Calculations on La6IrRhO14 (C2/m) with PBEsol+SOC (remark: doubtful) yield a net magnetic moment of 0.02 μB/formula unit.
Calculations on Li2MgSnSe4 (I-4) with r²SCAN+rVV10 yield a net magnetic moment of 0.00 μB/formula unit.
With DFT (r2SCAN), we obtain for K2NaGdF6 (Fm-3m) a net magnetic moment of 7.0 μB/formula unit.
Calculations on Na3Pt (P63/mmc) with r²SCAN+rVV10 yield a net magnetic moment of 0.00 μB/formula unit.
Calculations on BaW2P2Se2 (Pmm2) with r²SCAN+rVV10 yield a net magnetic moment of 0.00 μB/formula unit.
Calculations on Li5ON (P63/mmc) with DFT (r2SCAN) yield a net magnetic moment of 0.00 μB/formula unit.
Calculations on Sm30O44(O2) (C2/m) with DFT (r2SCAN) (remark: 4f moments left out) yield a net magnetic moment of 0.00 μB/formula unit.
Calculations on ErZrCo2 (Fm-3m) with PBEsol+U (remark: doubtful: the run may have ended in a false, metastable or unconverged electronic or spin state; another spin order may be lower) yield a net magnetic moment of 3.97 μB/formula unit.
Calculations on Ni3PtO6 (R3) with DFT (r2SCAN) yield a net magnetic moment of 0.00 μB/formula unit.
Calculations on rhombohedral LaFeO3 (R-3c) with hybrid DFT (HSE06) yield a net magnetic moment of 0.00 μB/formula unit.
With r²SCAN+U, we obtain for CsYPuI6 (P312) a net magnetic moment of 6.00 μB/formula unit.
Calculations on MnFeAgAl3 (I4/mmm) with hybrid DFT (HSE06) (remark: another spin order may be lower) yield a net magnetic moment of 5.69 μB/formula unit.